DFT results

At the Hartree-Fock level, c-Zr3N4 (I-43d) (+2% biaxial strain in the (001) plane, other dimensions held) shows a softest optical mode frequency at q = 0 (negative if unstable) of 47.38 cm^-1.